First-principles data

When BeO (beryllium monoxide) [Pm-3n, no. 223] is calculated with PET-OMAD-S (machine-learned potential), the lowest optical phonon frequency at Γ (imaginary shown as negative) is 317.3 cm⁻¹, the average linear thermal expansion coefficient at room temperature is 4.025 ×10⁻⁶ K⁻¹, the Grüneisen γ(300 K) is 0.766, the Cp (300 K) is 27.20 J/(mol K) and the S_298.15 is 16.644 J/(mol K). In experiments on BeO (P63mc), the linear thermal expansion coefficient is 8 10⁻⁶/K (ceramic, typical value), the Grüneisen parameter is 1.19 (298 K) and the standard entropy is 14 J/(mol K) (298 K). In experiments on BeO (hexagonal, P63mc), the heat capacity is 25.8 J/(mol K) (ceramic, 99.5% pure).